Simulation summary

| Formula | Symmetry | Method | Result |
|---|---|---|---|
| orthorhombic RbCu₂S₃ | Cmcm | r2SCANh | cell volume 525.6 Å³; number of atoms in the cell 24 |
| hexagonal BaZrAs₂ | P6₃/mmc | DFT-PBEsol | cell volume (Z = 2) 205.4 Å³; volume per atom 25.67 Å³ |
| monoclinic Mg₃Zn₅Ga₂ | C2/c | DFT-r2SCAN | cell volume 688.4 Å³; number of formula units Z 4 |
| monoclinic LaYO₃ | C2/m | DFT-HSE06 | cell volume (20 atoms) 299.7 Å³ |
| orthorhombic SO₂ | Fdd2 | PET-OMAD-S (machine-learned potential) | cell volume 534.1 Å³; number of formula units Z 8 |
| defect chalcopyrite CdAl₂Se₄ | - | PET-OMAD-S (machine-learned potential) | cell volume (14 atoms) 354.1 Å³ |
| FeB-type YNi | - | r2SCAN0 | cell volume 159.0 Å³; number of formula units Z 4; volume per atom 19.88 Å³ |
| hexagonal AgF | P6₃/mmc | DFT-r2SCAN | cell volume 56.50 Å³; number of formula units Z 2 |
| tetragonal LiTl₂PSe₄ | I4̄ | r2SCAN+rVV10 | cell volume (Z = 2) 433.4 Å³ |
| orthorhombic LaCuGe₂ | Cmcm | DFT-r2SCAN | cell volume (Z = 4) 322.2 Å³ |
| monoclinic RaCr(PO₄)₂ | C2/m | r2SCAN+U | cell volume (24 atoms) 328.3 Å³ |
| cubic SnTe | - | DFT-PBE | cell volume 260.8 Å³; number of formula units Z 4 |
| CrTaS4 | P-6m2 | rev-vdW-DF2 | cell volume 106.3 Å³; number of formula units Z 1 |
| hexagonal Co₃Pd | P6̄m2 | EAM (force field) | cell volume 48.85 Å³; number of formula units Z 1 |
| tetragonal BaSrInTaO₆ | I4̄ | DFT-r2SCAN | cell volume (20 atoms) 277.8 Å³ |
| CaEuRu4P4 | P4/mmm | DFT-r2SCAN | cell volume (10 atoms) 167.4 Å³ |
| Mn2CuC | R-3m | DFT-r2SCAN | cell volume (hexagonal axes, Z = 3) 132.3 Å³; volume per atom 11.02 Å³ |
| orthorhombic CdHg₃TeSSe₂ | Amm2 | DFT (LDA) | cell volume 456.0 Å³; number of formula units Z 2 |
| tetragonal MgScZr₂N | P4/mmm | r2SCAN+SOC | cell volume (5 atoms) 91.60 Å³; volume per atom 18.32 Å³ |
| trigonal PoTe₂ | P3̄m1 | r2SCAN+D4 | cell volume 107.5 Å³; number of atoms in the cell 3 |
| tetragonal SrLa₂Ag | P4mm | PBEsol+D3(BJ) | cell volume (4 atoms) 120.7 Å³ |
| cubic K₂AuInCl₆ | Fm3̄m | DFT-r2SCAN | cell volume (Z = 4) 1117 Å³ |
| rhombohedral MgLaPtAu | R3m | BEEF-vdW | cell volume (hexagonal axes) 278.0 Å³; number of formula units Z 3 |
| triclinic Fe₂InBr₆Cl₂ | P1 | r2SCAN+U+rVV10 | cell volume 350.1 Å³; number of formula units Z 1 |
| orthorhombic SbB₃N₄ | Amm2 | DFT-r2SCAN | cell volume (Z = 2) 198.5 Å³ |
| orthorhombic Pt₁₅WSe₁₆ | Fmm2 | DFT-r2SCAN | cell volume 2781 Å³; number of formula units Z 4 |
| monoclinic Hf₄Zr₂C₅N | Pm | PET-OMat-S (machine-learned potential) | cell volume (12 atoms) 150.9 Å³; volume per atom 12.57 Å³ |
| tetragonal MgC₂ | P4₂/mnm | DFT (LDA) | cell volume 73.17 Å³; number of formula units Z 2 |
| orthorhombic CoB | Pnma | DFT-r2SCAN | cell volume 60.43 Å³; number of atoms in the cell 8 |
| tetragonal VCuZnAl | P4mm | DFT-r2SCAN | cell volume (Z = 1) 53.64 Å³ |
| tetragonal LaAu₂B₂C | I4/mmm | vdW-DF3-opt1 | cell volume (Z = 2) 172.8 Å³ |
| tetragonal TiCo₂ | I4₁/amd | DFT-PBEsol | cell volume 274.8 Å³; number of atoms in the cell 24 |